We ran r2SCAN+D4 on (C₄H₈O₂)(C₂I₂) [C2/m, monoclinic] and found that its total magnetic moment per formula unit is 0.00 μ_B.
We ran DFT-PBEsol on Mn₃CoPtNi₇ [Pmm2, orthorhombic] (remark: another spin order may be lower) and found that its net magnetic moment is 14.06 μB per formula unit.
We ran DFT-r2SCAN on Sr2Rh2Ir3B4 [Fmmm] and found that its total spin moment is 0.00 μB per formula unit.
We ran DFT-r2SCAN on MoO₃ [I4̄2d, tetragonal] and found that its total spin moment per formula unit is 0.00 μB.
We ran r2SCAN+rVV10 on beta-SrNH and found that its total magnetic moment is 0.00 μB per formula unit.
When Mg₃CdNi₂Te₆ [Pm, monoclinic] is calculated with DFT-PBE (remark: another spin order may be lower), the total magnetic moment is 2.23 μB/formula unit.
We ran DFT-r2SCAN on MgTiAg₂ [Fm3̄m, cubic] and found that its net magnetic moment is 0.00 μB per formula unit.
We ran DFT-r2SCAN on TiNi₄Pt₇ [P1̄, triclinic] and found that its total magnetic moment per formula unit is 4.46 μ_B.
When Li₂BC [P6̄m2, hexagonal] is calculated with r2SCAN+rVV10, the total spin moment is 0.00 μB/formula unit.
We ran DFT-r2SCAN on Nb₁₁FeSi₂₄ [C222, orthorhombic] and found that its total magnetic moment per formula unit is 0.00 μB.
When Cs₂TlMoCl₆ [Fm3̄m, cubic] is calculated with r2SCAN+U+rVV10, the net magnetic moment is 0.00 μB per formula unit.
When Ta6MnFe17Ga8 [I4mm] is calculated with DFT-r2SCAN (remark: the magnetic order is undecided), the total magnetic moment is 0.11 μB per formula unit.
When FeNi₅ [P3̄m1, trigonal] is calculated with DFT-PBE (remark: another spin order may be lower), the total spin moment is 5.67 μB per formula unit.
When Co6Pt18BP3 [P4/mmm] is calculated with DFT-r2SCAN, the total magnetic moment is 17.02 μB per formula unit.
When FeTiO₃ [Cc, monoclinic] is calculated with r2SCAN+U, the magnetic moment is 0.00 μB/formula unit.
When Zr₅Sn₃C [P6₃/mcm, hexagonal] is calculated with r2SCAN+rVV10, the magnetic moment is 0.00 μB per formula unit.
When Bi₂In₂Se₅ [P3m1, trigonal] is calculated with r2SCAN+rVV10, the total spin moment per formula unit is 0.00 μB.
When TaRhCoZn [F-43m] is calculated with rMS-RPBEl (remark: other calculations of this phase find no net moment), the magnetic moment per formula unit is 1.01 μB.
We ran DFT-r2SCAN on LaYO₂(O₂) [Cm, monoclinic] and found that its net magnetic moment is 0.00 μB per formula unit.
We ran r2SCAN+rVV10 on BiSb₇Te₁₂ [C2/m, monoclinic] and found that its total spin moment per formula unit is 0.00 μB.
We ran DFT-r2SCAN on LuSeF [Pnma, orthorhombic] and found that its total magnetic moment per formula unit is 0.00 μ_B.
We ran DFT-r2SCAN on NdCoGe [P4/nmm, tetragonal] (remark: 4f moments left out) and found that its magnetic moment per formula unit is 0.00 μB.
We ran DFT-r2SCAN on Cs₂KCdF₆ [Fm3̄m, cubic] and found that its net moment per formula unit is 1.0 μB.
We ran DFT-r2SCAN on YSc₂Zn [Pnma, orthorhombic] (remark: the magnetic order is undecided) and found that its net moment is 0.77 μB/formula unit.
We ran DFT-r2SCAN on beta-PtO₂ and found that its magnetic moment is 0.00 μB per formula unit.
We ran r2SCAN+rVV10 on CdTi₂O₅ [Cmcm, orthorhombic] and found that its net magnetic moment is 0.00 μB per formula unit.
When Ca₂Zn₃Ga [Cm, monoclinic] is calculated with DFT-r2SCAN, the total magnetic moment per formula unit is 0.00 μB.
We ran DFT-r2SCAN on RhGa₅ [I4/mcm, tetragonal] and found that its net moment is 0.00 μB/formula unit.
We ran DFT-r2SCAN on MnPd₇Sb₂ [I4/mmm, tetragonal] and found that its total spin moment per formula unit is 4.55 μB.
We ran AM05 on CaMn₂NP [Cmcm, orthorhombic] (remark: other calculations of this phase find no net moment) and found that its magnetic moment per formula unit is 1.92 μB.
When UReB4 [P-3m1] is calculated with DFT-r2SCAN (remark: the magnetic order is undecided), the total magnetic moment is 0.00 μB per formula unit.
When GeF₂ [Pnma, orthorhombic] is calculated with r2SCAN+D4, the magnetic moment is 0.00 μB per formula unit.